Compound	Symmetry	Case	Theory	F adsorption energy (r2SCAN) [eV]
Cr5Si	Cmmm	(001)-oriented surface	DFT (r2SCAN)	-1.784
N2ScTi2	C2/m	(010)-oriented surface, slab: large	DFT (r2SCAN)	-2.637